[r2SCAN] Au4Ag4Pd3 [Immm]: conventional cell volume (Z = 2) = 365.6 Å³
[SevenNet-0 (machine-learned potential)] Co4Al3Fe [Im-3m]: conventional cell volume (Z = 2) = 189.4 Å³, volume per atom = 11.84 Å³
[PET-MAD-S 1.6 (machine-learned potential)] ordered In0.5GaAl0.5Se3 [R3]: conventional cell volume (hexagonal axes, 30 atoms) = 668.7 Å³
[r2SCAN] AgIr [R-3m]: conventional cell volume (hexagonal axes) = 93.24 Å³, number of formula units Z = 3
[LDA] TiRaO3 [Pm-3m]: conventional cell volume = 63.86 Å³, number of atoms in the cell = 5
[RPBE] CaCu5-type Co5La: conventional cell volume (Z = 1) = 89.29 Å³, volume per atom = 14.88 Å³
[r2SCAN] PuLa2Sr3N6 [C2/m]: conventional cell volume = 423.6 Å³, number of formula units Z = 2, volume per atom = 17.65 Å³
[PET-OMAD-S (machine-learned potential)] zinc-blende CdS [F-43m]: conventional cell volume = 197.9 Å³, number of atoms in the cell = 8
[HSE06] Ca2GeSb2 [Cmc21]: conventional cell volume = 583.9 Å³, number of atoms in the cell = 20
[r²SCAN+rVV10] Np2HgCl7 [Cmmm]: conventional cell volume (Z = 2) = 626.8 Å³
[AM05] LiAgCl2 [P-4m2]: conventional cell volume (4 atoms) = 93.78 Å³, volume per atom = 23.44 Å³
[PBEsol] PdIr2Fe [R3m]: conventional cell volume (hexagonal axes) = 160.6 Å³, number of formula units Z = 3